DFT results

## NaCl-type AlAs
PBE results
volume of the conventional unit cell (8 atoms): 149.1 Å³

## Ag2Te [P4/nmm]
r2SCAN results
volume of the conventional unit cell: 135.6 Å³
number of formula units Z: 2
volume per atom: 22.60 Å³